Computed values

Ni5SiS2 (I4/mmm) by r2SCAN+rVV10 → modulus of rigidity 49.0 GPa, tensile modulus 119 GPa, transverse contraction ratio 0.21, crystallographic density Dx 6.14 g/cc, bulk modulus −V(∂P/∂V) 59.3 GPa, universal anisotropy index (5G_V/GR + KV/KR − 6) 2.1
C₈H₁₀Br₂Cl₄N₆O₂Pd (P-1) by r2SCAN+rVV10 → modulus of rigidity 7.2 GPa, tensile modulus 19.0 GPa, transverse contraction ratio 0.31, crystallographic density Dx 2.41 g/cc, bulk modulus −V(∂P/∂V) 14.7 GPa, universal anisotropy index (5G_V/GR + KV/KR − 6) 4.4
Y₈CN₃S₄ (R-3m) by r2SCAN → modulus of rigidity 83.5 GPa, tensile modulus 204 GPa, transverse contraction ratio 0.22, crystallographic density Dx 5.15 g/cc, bulk modulus −V(∂P/∂V) 122 GPa, universal anisotropy index (5G_V/GR + KV/KR − 6) 0.21
LaPdAu₂ (Cmcm) by r2SCAN → modulus of rigidity 26.1 GPa, tensile modulus 72.4 GPa, transverse contraction ratio 0.39, crystallographic density Dx 12.4 g/cc, bulk modulus −V(∂P/∂V) 108 GPa, universal anisotropy index (5G_V/GR + KV/KR − 6) 0.51
half-Heusler ZrRuTe by r2SCAN → modulus of rigidity 66.7 GPa, tensile modulus 174 GPa, transverse contraction ratio 0.31, crystallographic density Dx 8.53 g/cc, bulk modulus −V(∂P/∂V) 151 GPa, universal anisotropy index (5G_V/GR + KV/KR − 6) 0.02
Gd₂MoO₆ (I4₁/acd) by r2SCAN+U → modulus of rigidity 48 GPa, tensile modulus 128 GPa
Sc₂MgGa₂ (P4/mbm) by r2SCAN → modulus of rigidity 50 GPa, tensile modulus 122 GPa
Ba₂Au₃Zn₄Sn (P-4m2) by r2SCAN → modulus of rigidity 16.3 GPa, tensile modulus 45.0 GPa, transverse contraction ratio 0.38, crystallographic density Dx 8.91 g/cc, bulk modulus −V(∂P/∂V) 61.6 GPa, universal anisotropy index (5G_V/GR + KV/KR − 6) 1.1